## V6AlGe [Pm-3]
r2SCAN results
average QTAIM atomic volume of V: 12.5 Å3
average QTAIM atomic volume of Al: 14.0 Å3
average QTAIM atomic volume of Ge: 18.6 Å3

## monoclinic barium iron fluoride BaFeF5 [P21/c], at T = 300 K
r2SCAN+U results
phonon thermal conductivity (κph): 1.1 W m-1 K-1
isotopically pure lattice thermal conductivity: 1.1 W m-1 K-1
lattice thermal conductivity including grain-boundary scattering (100 nm grains): 1.0 W m-1 K-1
thermal diffusivity of the lattice: 0.48 mm²/s
volumetric specific heat at constant volume: 2.34 MJ/(m³ K)
heat-capacity-weighted mean anharmonic linewidth relative to frequency (%): 4.8